Computed values

Zr2GaC (R-3m) | GGA-PBEsol | volume of the conventional unit cell (hexagonal axes, 12 atoms): 197.5 Å³
scandium tantalum carbide (ScTa4C4) (I4/m) | r²SCAN | volume of the conventional unit cell (Z = 2): 225.5 Å³
rhodium telluride (RhTe4) (P21/c) | r²SCAN+rVV10 | volume of the conventional unit cell (Z = 2): 265.6 Å³
Hf4CN3 (Cmmm) | PET-MAD-S 1.6 (machine-learned potential) | volume of the conventional unit cell: 189.9 Å³ | number of formula units Z: 2
indium aluminum phosphide (In5AlP6) (P-4m2) | LDA | volume of the conventional unit cell: 288.0 Å³ | number of atoms in the cell: 12
NiAs-type CrTe | GGA-PBE | volume of the conventional unit cell: 92.88 Å³ | number of atoms in the cell: 4
CaTiB2O6 (R-3) | r²SCAN+rVV10 | volume of the conventional unit cell (hexagonal axes): 310.2 Å³ | number of atoms in the cell: 30
SiGeC2 (Ama2) | GGA-PBEsol | volume of the conventional unit cell: 220.7 Å³ | number of formula units Z: 4 | volume per atom: 13.79 Å³
barium yttrium silicide (BaY2Si6) (P6/mmm) | r²SCAN | volume of the conventional unit cell (Z = 1): 189.5 Å³
intermetallic TiMoCu2 (P-6m2) | EAM (force field) (remark: doubtful: it relaxed to a cell whose proportions differ from the given one's by over 8%) | volume of the conventional unit cell: 60.42 Å³ | number of formula units Z: 1
cesium vanadium iodide (CsVI3) (P63/mmc) | HSE06+D3 | volume of the conventional unit cell: 366.7 Å³ | number of formula units Z: 2
calcium hafnium selenide (Ca6HfSe8) (Fm-3m) | PET-OMAD-S (machine-learned potential) | volume of the conventional unit cell (Z = 4): 1578 Å³ | volume per atom: 26.31 Å³
intermetallic CoCu3 (Cmmm) | EAM (force field) | volume of the conventional unit cell: 96.76 Å³ | number of atoms in the cell: 8
lead lanthanum sulfide (PbLa2S4) (I-42d) | r²SCAN+rVV10 | volume of the conventional unit cell: 674.8 Å³ | number of atoms in the cell: 28
intermetallic PdIn2 (I4/mmm) | GGA-PBEsol | volume of the conventional unit cell (6 atoms): 115.7 Å³
indium gallium arsenide (InGaAs2) (Pmc21) | PET-OMat-S (machine-learned potential) | volume of the conventional unit cell: 213.0 Å³ | number of formula units Z: 2 | volume per atom: 26.63 Å³
vanadium molybdenum oxide (VMoO5) (P4/n) | rev-vdW-DF2 | volume of the conventional unit cell (14 atoms): 190.0 Å³
NaUO5C (Pmn21) | r²SCAN+U | volume of the conventional unit cell (Z = 2): 230.4 Å³
gallium bromide (GaBr2) (C2/m) | LDA | volume of the conventional unit cell (12 atoms): 347.8 Å³
LiBaAlF6 (P312) | r²SCAN | volume of the conventional unit cell: 124.8 Å³ | number of formula units Z: 1 | volume per atom: 13.87 Å³
intermetallic Co8Ru (I4/mmm) | GGA-PBEsol | volume of the conventional unit cell (18 atoms): 193.7 Å³ | volume per atom: 10.76 Å³
molybdenum cobalt palladium phosphide (MoCoPd3P5) (P1) | r²SCAN+rVV10 | volume of the conventional unit cell: 598.8 Å³ | number of formula units Z: 4
lithium cadmium aluminum telluride (LiCdAlTe3) (Cm) | HISS | volume of the conventional unit cell (Z = 2): 374.9 Å³ | volume per atom: 31.24 Å³
Na2H2O2P2F12 (P-1) | r²SCAN+rVV10 | volume of the conventional unit cell: 226.8 Å³ | number of atoms in the cell: 20